intermetallic Co₂Ni₃ [I4/mmm, #139] was studied in DFT-r2SCAN, where its states at the Fermi level per eV per atom of its element (Co 3d) equals 0.80 and its states at the Fermi level per eV per atom of its element (Ni 3d) equals 0.53.
the lithium cerium copper sulfide LiCeCuS₃ [P2₁/m, #11] was studied in DFT-r2SCAN, where its distance to the next valence band equals 0.00 eV.
C17H9ClO3 [P-1] was studied in r²SCAN+rVV10, where its computed least direct gap equals 2.67 eV.
Hole carriers in ZnCd₂Te₂Se [Cmc2₁, #36] was studied in r²SCAN+SOC, where its Seebeck coefficient at 300 K (doping 1e+18 per cm³) equals 413 μV/K, its Seebeck coefficient at 300 K (doping 1e+19 per cm³) equals 232 μV/K, its Seebeck coefficient at 300 K (doping 1e+20 per cm³) equals 114 μV/K and its Seebeck coefficient at 300 K (doping 1e+21 per cm³) equals 33 μV/K.
Within DFT-r2SCAN, the lanthanum aluminum silicide La₁₂AlSi₅ [Immm, #71] is found to have an elastic constant (C44) of 26.6 GPa, an elastic constant (C55) of 22.6 GPa and an elastic constant (C66) of 20.5 GPa.
Within DFT-r2SCAN, intermetallic Hf₄Fe₃Cu [P4/mmm, #123] is found to have a states at Fermi level with spin-orbit coupling of 0.55 per eV per atom and a cohesive energy with spin-orbit coupling of 5.37 eV/atom.
intermetallic Mg₂PdGa₃ [Pmm2, #25] was studied in DFT-r2SCAN, where its resistivity times mean free path along worst axis equals 17.2 ×10⁻¹⁶ Ω m².
The (111) surface of Sr₂Ge (distrontium germanide) [Fm3̄m, #225] was studied in DFT-r2SCAN, where its surface energy equals 0.44 J/m².
Within DFT-r2SCAN, Hf2MoCo [Fm-3m] is found to have a magnetic moment of 0.00 μB per atom.
Within DD-RSH-CAM with spin-orbit coupling, the strontium zirconium oxide Sr₃Zr₂O₇ [I4/mmm, #139] is found to have a computed excess of the least direct gap over the band gap by DD-RSH-CAM of 0.39 eV.
Within r²SCAN+U, helvite (Mn₄Be₃Si₃O₁₂S) is found to have a rms displacement along one axis at 0 K (Be) of 0.058 Å, a rms displacement along one axis at 0 K (Mn) of 0.045 Å, a rms displacement along one axis at 0 K (Si) of 0.041 Å, a rms displacement along one axis at 0 K (O) of 0.055 Å and a rms displacement along one axis at 0 K (S) of 0.051 Å.
ordered W₀.₂Mo₀.₈S₂ [Cm, #8] was studied in r²SCAN+D3(BJ), where its formation energy equals -1.05 eV per atom.